Computed values

Q: What does DFT (r2SCAN) give for Nb3Fe3Si2 (space group R-3m)?
A: The volume of the unit cell (hexagonal axes, Z = 9) is 990.7 Å³ and the volume per atom is 13.76 Å³.

Task: estimate the PBE+U result for Ba2Co3O5 (space group Immm).
Answer: volume of the unit cell 285.4 Å³ and number of atoms in the cell 20

Task: estimate the hybrid DFT (HSE06) result for Cu2CdSiTeSe3 (space group Cm).
Answer: volume of the unit cell (16 atoms) 384.8 Å³ and volume per atom 24.05 Å³

Q: What does SOGGA give for Ba2CuAgC (space group P4/mmm)?
A: The volume of the unit cell (Z = 1) is 122.7 Å³ and the volume per atom is 24.53 Å³.

Q: What does DFT-PBEsol give for Cs2TiSe3 (space group Cmcm)?
A: The volume of the unit cell (Z = 4) is 808.0 Å³ and the volume per atom is 33.67 Å³.

Task: estimate the DFT-PBE result for Ba2SmInSe5 (space group Cmc21).
Answer: volume of the unit cell (36 atoms) 1125 Å³

Task: estimate the hybrid DFT (HSE06) result for HfNi4Hg (space group F-43m).
Answer: volume of the unit cell (24 atoms) 317.1 Å³

Q: What does DFT-PBE give for LaYAl6 (space group P-6m2)?
A: The volume of the unit cell (Z = 1) is 168.4 Å³.

Task: estimate the DFT-PBEsol result for ordered Ca3Sn0.5Ge0.5O (space group P4/mmm).
Answer: volume of the unit cell 210.6 Å³, number of atoms in the cell 10 and volume per atom 21.06 Å³

Q: What does PBE0 give for Sm2Mn3Sb4S12 (space group C2/m)?
A: The volume of the unit cell (42 atoms) is 936.6 Å³.

Q: What does PET-OMAD-S (machine-learned potential) give for ordered CaGa2Sn0.5Ge0.5 (space group Cmmm)?
A: The volume of the unit cell (16 atoms) is 325.4 Å³.

Q: What does SevenNet-l3i5 (machine-learned potential) give for NaGaSbH (space group P63mc)?
A: The volume of the unit cell is 180.3 Å³, the number of formula units Z is 2 and the volume per atom is 22.54 Å³.

Q: What does DFT (r2SCAN) give for K2CuTaSe4 (space group Fddd)?
A: The volume of the unit cell is 1890 Å³ and the number of formula units Z is 8.

Task: estimate the DFT (r2SCAN) result for Ga3AlSb2As2 (space group Fmm2).
Answer: volume of the unit cell 826.2 Å³, number of formula units Z 4 and volume per atom 25.82 Å³

Q: What does DFT (r2SCAN) give for BaGeSi3O9 (space group P63)?
A: The volume of the unit cell (28 atoms) is 378.3 Å³.

Q: What does PET-MAD-S 1.6 (machine-learned potential) give for V3PdCu3In (space group P4mm)?
A: The volume of the unit cell (8 atoms) is 110.3 Å³.

Q: What does DFT (r2SCAN) give for Ta2TiSi3C6 (space group P3m1)?
A: The volume of the unit cell is 144.7 Å³ and the number of atoms in the cell is 12.

Task: estimate the DFT (LDA) result for HfPbSi2O8 (space group I-4m2).
Answer: volume of the unit cell 263.7 Å³, number of atoms in the cell 24 and volume per atom 10.99 Å³

Q: What does revPBE0 give for RbAlSi (space group P63/mmc)?
A: The volume of the unit cell (6 atoms) is 185.7 Å³.

Q: What does DFT (r2SCAN) give for LaRhSi3 (space group I4mm)?
A: The volume of the unit cell is 180.1 Å³ and the number of formula units Z is 2.

Task: estimate the DFT (r2SCAN) result for Li9Y (space group R-3m).
Answer: volume of the unit cell (hexagonal axes) 1409 Å³, number of atoms in the cell 60 and volume per atom 23.49 Å³

Q: What does r2SCAN+rVV10 give for TcClF3 (space group I4mm)?
A: The volume of the unit cell is 175.8 Å³ and the number of formula units Z is 2.

Q: What does OFR2 give for Ti2MoNi (space group P4/mmm)?
A: The volume of the unit cell is 57.58 Å³ and the number of atoms in the cell is 4.

Q: What does hybrid DFT (HSE06) give for Na2Mg2SbBi (space group P4mm)?
A: The volume of the unit cell (6 atoms) is 168.6 Å³.